Simulation summary

Cu2S2SeSn (Imm2); rev-vdW-DF2 (remark: doubtful: it includes the strain energy of another functional's geometry); enthalpy of formation: -0.4 eV/atom
Mg6Ga5Sn (Immm); DFT (r2SCAN); electronic density of states at the Fermi level N(E_F): 0.32 per eV per atom
FeRuSiZr (F-43m); B1WC; theoretical direct gap E_g,dir: 1.527 eV
Pt(100) (Fm-3m) on a Ru2B3(10-11) (P63/mmc) substrate, lattice match 2; r2SCAN+rVV10; work of separation: 4.97 J m-2; shortest interatomic distance across the interface: 2.03 Å; contact potential: 0.510 eV
Y3Pt2Zn4 (C2/m); DFT (r2SCAN); enthalpy of formation: -0.8 eV/atom
Co2S3Sn3 (R-3); DFT (r2SCAN); density ρ: 6.29 g cm⁻³; energy relative to competing phases: -15 meV/atom; cohesive energy of the solid: 3.91 eV/atom
AgBr5CaCs2 (Cmc21); r2SCAN+rVV10; ΔE_hull: 26 meV/atom; cohesive energy of the solid: 3.38 eV/atom; density ρ: 4.20 g cm⁻³
Mn3PaO8 (C2/m); r2SCAN+U; magnetic moment per atom: 0.8 μ_B/atom
Bi2Pt2O7 (Fd-3m), (110) surface, ending in BiPtO3 over 2 O, from the bulk band edges; DFT (r2SCAN); surface EA: 4.2 eV
As4Rh4SeTe3 (R3); AM05; theoretical electronic band gap: 0.4 eV
As2BiS4 (P1); r2SCAN+rVV10; mass-specific isochoric heat capacity at 298 K: 0.331 kJ/(kg K)
La2O3Y (P-3m1); DFT (r2SCAN); interband ε_2 at 0.5 eV: 64; interband ε_2 at 0.75 eV: 51; interband ε_2 at 1 eV: 23; interband ε_2 at 1.25 eV: 14; interband ε_2 at 1.5 eV: 8.7; interband ε_2 at 2 eV: 4.4